Calculated properties

Calculations on orthorhombic Mn3VO6 in Cmc21 with HSE06 yield a largest sphere-integrated Mn moment magnitude of 4.18 Bohr magnetons.

Calculations on orthorhombic Hg3UBr6 in Pnnm with r²SCAN+rVV10 yield a Hg 5d PDOS at E_F (states/eV/Hg atom) of 0.006, a U 6d PDOS at E_F (states/eV/U atom) of 0.011, a U 5f PDOS at E_F (states/eV/U atom) of 0.089 and a Br 4p PDOS at E_F (states/eV/Br atom) of 0.011.

Calculations on phenakite-type lithium selenate with r2SCAN yield a highest polar LO phonon frequency of 945 cm⁻¹.

With HSE06, we obtain for Au hopping between interstitial positions in diamond-cubic germanium (+1 charge state) a three-dimensional diffusion barrier of 0.16 eV.

Calculations on Mg3VH7 in P63/mmc with HSE06 yield a theoretical E_gap of 0.00 eV.

Calculations on ZnMnRuO6 in P42nm with r2SCAN yield a mean Mn spin magnetic moment including the spin polarization it induces of 2.75 Bohr magnetons and a mean Ru spin magnetic moment including the spin polarization it induces of 1.57 Bohr magnetons.

Calculations on n-type conduction in rhombohedral Bi3In3S8 in R-3m with HSE06 + spin-orbit coupling yield a Seebeck coefficient S at T = 300 K and doping concentration 1e+18 cm⁻³ of -4 μV/K, a Seebeck coefficient S at T = 300 K and doping concentration 1e+19 cm⁻³ of -4 μV/K, a Seebeck coefficient S at T = 300 K and doping concentration 1e+20 cm⁻³ of -4 μV/K and a Seebeck coefficient S at T = 300 K and doping concentration 1e+21 cm⁻³ of -2 μV/K.

Calculations on triclinic Ag8CuAs7Se16 in P-1 with r²SCANh yield an average volume per atom of 22.5 Å³ per atom.